Au2 Ba1 Se4 Si1 (I222, orthorhombic)
functional: r2SCAN+rVV10
cell volume V: 431.4 Å³
number of formula units Z: 2
volume per atom: 26.96 Å³

Ge1 Sb3 (R-3m, rhombohedral)
functional: optB88-vdW
cell volume V (hexagonal axes, Z = 6): 749.5 Å³